Simulation summary

GGA-PBEsol run on CsAlTe2 [I4/mcm] finished: unit-cell volume = 567.3 Å³, number of formula units Z = 4